DFT results

According to r²SCAN, V12Rh3Pt [Pmmm] has an E_above_hull of 2 meV atom⁻¹, a cohesive energy of the solid of 5.27 eV atom⁻¹, a N(EF) of 0.72 per eV per atom, a bare Sommerfeld coefficient of 27.0 mJ/(mol K²), a density of 8.61 g/cc and a SOC-corrected formation energy of -0.399 eV atom⁻¹. At the PBEsol+DMFT level, the (100) surface of Ni6SnSe2 [I4mm] (3.6 Å film) shows an electronic heat capacity coefficient of 43.344 mJ/(mol K²). According to r2SCAN+rVV10, amorphous (Al2O3)0.527(SiO2)0.351(CaO)0.122 (remark: a learned potential made the glass) has a vibrational entropy at 300 K of 1.66 k_B per atom and a ZPVE of 92.7 meV atom⁻¹. At the r²SCAN level, ScCoRu [Imma] shows an E_above_hull of 31 meV atom⁻¹, a cohesive energy of the solid of 5.36 eV atom⁻¹, a N(EF) of 0.49 per eV per atom, a bare Sommerfeld coefficient of 3.42 mJ/(mol K²) and a density of 7.54 g/cc. According to r2SCAN+rVV10, amorphous (HfO2)0.59(Ta2O5)0.139(MgO)0.205(Al2O3)0.066 (remark: a learned potential made the glass) has a vibrational entropy at 300 K of 2.31 k_B per atom and a ZPVE of 71.5 meV atom⁻¹. According to r2SCAN+rVV10, CuSeO3 [P21/c] has a vibrational contribution to the entropy at 50 K of 8.5 J/(mol K), a vibrational contribution to the entropy at 100 K of 29.0 J/(mol K), a vibrational contribution to the entropy at 200 K of 70.5 J/(mol K), a vibrational contribution to the entropy at 298 K of 105.0 J/(mol K), a vibrational contribution to the entropy at 600 K of 179.5 J/(mol K) and a vibrational contribution to the entropy at 1000 K of 240.0 J/(mol K). Measurements on CuSeO3 (orthorhombic, Pbca) find a standard entropy of 103.5 J/(mol K) (298 K). According to PET-OMAD-S (machine-learned potential), ordered Al0.5In0.5N [Pmn21] has a lowest zone-center optical phonon frequency (negative if imaginary) of 101.7 cm^-1, a mean linear expansion coefficient α at 300 K of 3.323 ppm/°C, a Grüneisen constant γ at 300 K of 0.689, a CP(T = 300 K) of 35.50 J/(mol K) and a standard entropy at 298.15 K of 33.42 J/(mol K). According to r2SCAN+rVV10, Ca2Sb3 [Pnna] has an E_above_hull of 0.0 meV atom⁻¹, a cohesive energy of the solid of 3.44 eV atom⁻¹, a N(EF) of 0.20 per eV per atom, a bare Sommerfeld coefficient of 2.35 mJ/(mol K²), a density of 5.07 g/cc and a SOC-corrected formation energy of -0.876 eV atom⁻¹. At the PBEsol+DMFT level, WMnFeAl [F-43m] shows an electronic heat capacity coefficient of 1.472 mJ/(mol K²). At the r2SCAN+rVV10 level, amorphous Si75Al25 oxynitride with 49% N (remark: a learned potential made the glass) shows a vibrational entropy at 300 K of 1.41 k_B per atom and a ZPVE of 105 meV atom⁻¹. At the r2SCAN+DMFT at 600 K with a fixed double counting level, YCo3Ni2 [P6/mmm] shows a smaller of the magnetic-ion shares of the valence and conduction band edge states in DMFT, taken as 0 when no gap exists or a wide band sets it of 0.00 % and an electronic heat capacity coefficient by DMFT of 46.8 mJ/(mol K²). According to r²SCAN, Y4Pt3Si [Pmm2] has an E_above_hull of 19 meV atom⁻¹, a cohesive energy of the solid of 5.99 eV atom⁻¹, a N(EF) of 0.62 per eV per atom, a bare Sommerfeld coefficient of 11.76 mJ/(mol K²), a density of 9.02 g/cc and a SOC-corrected formation energy of -1.201 eV atom⁻¹. According to r2SCAN+rVV10, Ca4MgSe5 [R-3m] has a heat capacity Cv at 50 K of 71 J/(mol K), a heat capacity Cv at 100 K of 165 J/(mol K), a heat capacity Cv at 200 K of 223 J/(mol K), a heat capacity Cv at 298 K of 237 J/(mol K), a heat capacity Cv at 600 K of 246 J/(mol K) and a heat capacity Cv at 1000 K of 248 J/(mol K). According to r²SCAN, PbRe2O6 [R-3m] has an E_above_hull of 12 meV atom⁻¹, a cohesive energy of the solid of 5.51 eV atom⁻¹, a N(EF) of 0.26 per eV per atom, a bare Sommerfeld coefficient of 5.58 mJ/(mol K²), a density of 9.56 g/cc and a SOC-corrected formation energy of -1.592 eV atom⁻¹. At the r²SCAN level, LaAgSi [P-6m2] shows an E_above_hull of 42 meV atom⁻¹, a cohesive energy of the solid of 4.40 eV atom⁻¹, a N(EF) of 0.50 per eV per atom, a bare Sommerfeld coefficient of 3.54 mJ/(mol K²) and a density of 6.39 g/cc. According to r²SCAN, Ca3Ga2Al3 [P63/mmc] has an E_above_hull of 6 meV atom⁻¹, a cohesive energy of the solid of 3.29 eV atom⁻¹, a N(EF) of 0.34 per eV per atom, a bare Sommerfeld coefficient of 6.48 mJ/(mol K²) and a density of 3.13 g/cc. According to PBEsol+DMFT, the (110) surface of ZrW2MoN2 [P4mm] (8.5 Å film) has an electronic heat capacity coefficient of 10.182 mJ/(mol K²). According to r²SCAN, Y5Al3 [P63/mcm] has an E_above_hull of 44 meV atom⁻¹, a cohesive energy of the solid of 4.25 eV atom⁻¹, a N(EF) of 1.20 per eV per atom, a bare Sommerfeld coefficient of 22.64 mJ/(mol K²) and a density of 3.94 g/cc. According to r²SCAN, Sc2SbSe [Pnma] has an E_above_hull of 0.0 meV atom⁻¹, a cohesive energy of the solid of 4.78 eV atom⁻¹, a N(EF) of 0.43 per eV per atom, a bare Sommerfeld coefficient of 4.04 mJ/(mol K²), a density of 5.16 g/cc and a SOC-corrected formation energy of -1.493 eV atom⁻¹. At the PBEsol+DMFT level, TiVPtS6 [Cm] shows an electronic heat capacity coefficient of 36.144 mJ/(mol K²). At the r²SCAN level, Co2CrGe [Fm-3m] shows an E_above_hull of 0.0 meV atom⁻¹, a cohesive energy of the solid of 4.30 eV atom⁻¹, a N(EF) of 0.49 per eV per atom, a bare Sommerfeld coefficient of 4.60 mJ/(mol K²) and a density of 8.75 g/cc. At the PBEsol+DMFT level, CoPdInSb [Pmn21] shows an electronic heat capacity coefficient of 5.608 mJ/(mol K²). At the r²SCAN level, Y6AlS5 [C2/m] shows an E_above_hull of 34 meV atom⁻¹, a cohesive energy of the solid of 5.53 eV atom⁻¹, a N(EF) of 0.34 per eV per atom, a bare Sommerfeld coefficient of 9.7 mJ/(mol K²) and a density of 4.49 g/cc. At the r²SCAN level, CaAgIn3 [P21/m] shows an E_above_hull of 52 meV atom⁻¹, a cohesive energy of the solid of 2.76 eV atom⁻¹, a N(EF) of 0.32 per eV per atom, a bare Sommerfeld coefficient of 3.85 mJ/(mol K²) and a density of 6.57 g/cc. At the r2SCAN+rVV10 level, SnSe2 [Fd-3m] shows a heat capacity Cv at 50 K of 27.3 J/(mol K), a heat capacity Cv at 100 K of 53.7 J/(mol K), a heat capacity Cv at 200 K of 68.4 J/(mol K), a heat capacity Cv at 298 K of 71.7 J/(mol K), a heat capacity Cv at 600 K of 74.1 J/(mol K) and a heat capacity Cv at 1000 K of 74.7 J/(mol K). As measured, SnSe2 (P-3m1) has a heat capacity of 76.7 J/(mol K) (298.15 K). At the r²SCAN level, Ba2SrCaAu [P4/mmm] shows an E_above_hull of 70 meV atom⁻¹, a cohesive energy of the solid of 2.59 eV atom⁻¹, a N(EF) of 0.76 per eV per atom, a bare Sommerfeld coefficient of 8.90 mJ/(mol K²), a density of 3.88 g/cc and a SOC-corrected formation energy of -0.312 eV atom⁻¹. According to r²SCAN, Mg3(BO3)(OH)3 [P63/m] has a vibrational contribution to the entropy at 50 K of 3 J/(mol K), a vibrational contribution to the entropy at 100 K of 22 J/(mol K), a vibrational contribution to the entropy at 200 K of 90 J/(mol K), a vibrational contribution to the entropy at 298 K of 159 J/(mol K), a vibrational contribution to the entropy at 600 K of 322 J/(mol K) and a vibrational contribution to the entropy at 1000 K of 463 J/(mol K). At the GGA-PBEsol level, AgScS2 [P3m1] (remark: doubtful: the result may have an error that comes from the set-up or the analysis) shows a CP(T = 300 K) of 92.68 J/(mol K). According to r²SCAN, EuCuSb [P63/mmc] has an E_above_hull of 0.0 meV atom⁻¹, a cohesive energy of the solid of 3.71 eV atom⁻¹, a N(EF) of 0.26 per eV per atom, a bare Sommerfeld coefficient of 1.86 mJ/(mol K²), a density of 7.57 g/cc and a SOC-corrected formation energy of -0.838 eV atom⁻¹. At the PBEsol+DMFT level, LaCoC2 [Cc] shows an electronic heat capacity coefficient of 3.364 mJ/(mol K²). At the r²SCAN level, Sr3Ag3Zn8 [Immm] shows an E_above_hull of 52 meV atom⁻¹, a cohesive energy of the solid of 2.05 eV atom⁻¹, a N(EF) of 0.45 per eV per atom, a bare Sommerfeld coefficient of 14.7 mJ/(mol K²) and a density of 6.43 g/cc. According to r²SCAN, CoNi4Zn5 [P4/mmm] has an E_above_hull of 20 meV atom⁻¹, a cohesive energy of the solid of 3.27 eV atom⁻¹, a N(EF) of 0.31 per eV per atom, a bare Sommerfeld coefficient of 7.3 mJ/(mol K²) and a density of 8.82 g/cc.